Calculated properties

DFT (r2SCAN) gives NaKO (F-43m, #216) a volume of the unit cell (12 atoms) of 217.1 Å³.
r2SCAN+U gives YFe<sub>3</sub>B<sub>4</sub>O<sub>12</sub> (P3<sub>1</sub>21, #152) a volume of the unit cell of 595.8 Å³, a number of atoms in the cell of 60 and a volume per atom of 9.930 Å³.
rev-vdW-DF2 predicts that WSTe (P3m1) has a volume of the unit cell of 194.4 Å³ and a number of atoms in the cell of 9.
optPBE-vdW predicts that Al<sub>4</sub>Ga<sub>2</sub>Sb<sub>3</sub>As<sub>3</sub> (P3m1, #156) has a volume of the unit cell of 324.0 Å³, a number of formula units Z of 1 and a volume per atom of 27.00 Å³.
HISS predicts that Nb3Co4Ge2Si2 (Immm) has a volume of the unit cell of 283.3 Å³ and a number of atoms in the cell of 22.
rVV10 gives Ti<sub>2</sub>SSe<sub>3</sub> (Cm, #8) a volume of the unit cell of 264.9 Å³ and a number of formula units Z of 2.
DFT (r2SCAN) gives YbLiO<sub>2</sub> (R-3m, #166) a volume of the unit cell (hexagonal axes) of 137.0 Å³ and a number of formula units Z of 3.
DFT (PBEsol) predicts that Mo<sub>2</sub>C (Pbcn, #60) has a volume of the unit cell (Z = 4) of 146.4 Å³.
SevenNet-0 (machine-learned potential) gives CuAu-ordered GaInSb<sub>2</sub> a volume of the unit cell of 133.1 Å³ and a number of formula units Z of 1.
hybrid DFT (HSE06) predicts that Co2B (I4/mcm) has a volume of the unit cell of 104.1 Å³, a number of formula units Z of 4 and a volume per atom of 8.675 Å³.
DFT (PBE) gives omega-WB<sub>2</sub> a volume of the unit cell (Z = 4) of 110.8 Å³.
r2SCAN+rVV10 gives L12 Fe3Pt (Pm-3m) a volume of the unit cell (4 atoms) of 51.93 Å³ and a volume per atom of 12.98 Å³.
AM05 predicts that In<sub>2</sub>Ti<sub>2</sub>N (R-3m, #166) has a volume of the unit cell (hexagonal axes, Z = 3) of 241.9 Å³.
DFT (PBEsol) predicts that TaAg<sub>2</sub>CuSe<sub>4</sub> (P-42m, #111) has a volume of the unit cell (Z = 1) of 207.7 Å³ and a volume per atom of 25.97 Å³.
DFT (PBE) predicts that YGaN<sub>2</sub> (P3m1, #156) has a volume of the unit cell of 61.06 Å³ and a number of atoms in the cell of 4.
DFT (r2SCAN) gives WTa<sub>2</sub>CN<sub>2</sub> (P3m1, #156) a volume of the unit cell of 64.14 Å³ and a number of atoms in the cell of 6.
rev-vdW-DF2 gives InB2N3 (Fmm2) a volume of the unit cell of 263.3 Å³, a number of formula units Z of 4 and a volume per atom of 10.97 Å³.
hybrid DFT (HSE06) predicts that Ni<sub>2</sub>AuLa<sub>2</sub> (Immm, #71) has a volume of the unit cell of 211.9 Å³ and a number of atoms in the cell of 10.
DFT (PBEsol) predicts that VPbKO<sub>4</sub> (Pnma, #62) has a volume of the unit cell of 442.7 Å³ and a number of formula units Z of 4.
DFT (PBEsol) predicts that Pd<sub>2</sub>V<sub>2</sub>C (R-3m, #166) has a volume of the unit cell (hexagonal axes, Z = 3) of 181.5 Å³.
rev-vdW-DF2 gives KCl<sub>2</sub> (C2/m, #12) a volume of the unit cell of 374.2 Å³ and a number of formula units Z of 4.
DFT (r2SCAN) gives GaPt<sub>3</sub>Ca<sub>3</sub> (Cmcm, #63) a volume of the unit cell of 612.6 Å³, a number of formula units Z of 4 and a volume per atom of 21.88 Å³.
rev-vdW-DF2 predicts that Nb2CSb (R3m) has a volume of the unit cell (hexagonal axes) of 189.7 Å³ and a number of formula units Z of 3.
DFT (PBE) gives LiOCN (R3m, #160) a volume of the unit cell (hexagonal axes, Z = 3) of 136.8 Å³ and a volume per atom of 11.40 Å³.
SevenNet-0 (machine-learned potential) predicts that MoNbW2C2 (Pm) has a volume of the unit cell (Z = 1) of 78.08 Å³.
DFT (r2SCAN) predicts that Ag2ZnAlTe4 (Fmm2) has a volume of the unit cell (Z = 4) of 966.6 Å³.
vdW-DF-C09 gives AlCu (P21/m) a volume of the unit cell of 54.14 Å³ and a number of atoms in the cell of 4.
r2SCAN+rVV10 gives Bi<sub>2</sub>IBr (C2/m, #12) a volume of the unit cell of 609.6 Å³ and a number of formula units Z of 4.
DFT (r2SCAN) gives In<sub>2</sub>SrBa<sub>2</sub> (P4/mbm, #127) a volume of the unit cell (Z = 2) of 435.5 Å³ and a volume per atom of 43.55 Å³.
DFT (r2SCAN) gives W3MoGeSi7 (Pmm2) a volume of the unit cell of 163.5 Å³ and a number of atoms in the cell of 12.
rigid-ion Morse (force field) predicts that Sn<sub>3</sub>SrBa<sub>2</sub>O<sub>9</sub> (P-3m1, #164) has a volume of the unit cell of 207.8 Å³ and a number of formula units Z of 1.
hybrid DFT (HSE06) predicts that IrEuGe<sub>3</sub> (I4mm, #107) has a volume of the unit cell (10 atoms) of 198.3 Å³.